At the r2SCAN+rVV10 level, the yttrium molybdenum oxide Y5Mo2O12 (C2/m) shows a calculated VBM–CBM gap of 0.38 eV.

According to r2SCAN shifted to the HSE06 gap, PdP2 (C2/c) has a calculated E_onset − Eg of 0.39 eV, a photon energy hν at the 10 per micron onset of direct absorption of 1.52 eV, an optical absorption coefficient for vertical transitions at a wavelength of 589 nm of 34 per μm and a photovoltaic efficiency limit of a 0.5 μm film from direct optical transitions of 21.4 %.

At the HSE level, the sodium silver vanadium bromide NaAgVBr6 (C2) shows a calculated smallest direct band-gap energy Eg,dir of 1.03 eV.

According to HLE17, FeVF6 (Fm-3m) (on the lattice of FeNbF6) (remark: doubtful: the cells may be in different spin or electronic states, so their differences needn't come from the stated change) has a total magnetic moment per atom of 0.84 Bohr magnetons per atom.

At the r2SCAN+rVV10 level, the strontium bismuth telluride Sr3BiTe4 (I4/mmm) shows a cell volume per atom of 36.3 Å³/atom.

At the HSE06 with spin–orbit coupling level, electrons in CaSn5Te6 (C2/m) shows a Seebeck coefficient S at T = 900 K and doping concentration 1e+18 cm⁻³ of -152 uV/K, a Seebeck coefficient S at T = 900 K and doping concentration 1e+19 cm⁻³ of -405 uV/K, a Seebeck coefficient S at T = 900 K and doping concentration 1e+20 cm⁻³ of -249 uV/K and a Seebeck coefficient S at T = 900 K and doping concentration 1e+21 cm⁻³ of -104 uV/K.

At the r²SCAN level, Co2InIr2ZnZr2 (P-4m2) shows an absolute value of the nuclear quadrupole coupling constant of zinc of 1.22 MHz, a highest NQR transition frequency for Zn of 0.367 MHz, an electric field gradient (EFG) Vzz at indium nuclei of 0.08 ×10²¹ V/m², an In quadrupolar asymmetry parameter ηQ of 0.00, an absolute value of the nuclear quadrupole coupling constant of indium of 1.54 MHz and a highest NQR transition frequency for In of 0.256 MHz.

At the r2SCAN+rVV10 level, non-crystalline Se48Te38Ge14 (remark: a learned potential made the glass; this method failed its lab check; its conductivities tend to be low) shows a thermal conductivity at 100 K from Allen-Feldman theory of 0.119 W m-1 K-1, a thermal conductivity at 150 K from Allen-Feldman theory of 0.124 W m-1 K-1, a thermal conductivity at 200 K from Allen-Feldman theory of 0.126 W m-1 K-1, a thermal conductivity at 250 K from Allen-Feldman theory of 0.126 W m-1 K-1, a thermal conductivity at 400 K from Allen-Feldman theory of 0.127 W m-1 K-1 and a thermal conductivity at 500 K from Allen-Feldman theory of 0.128 W m-1 K-1.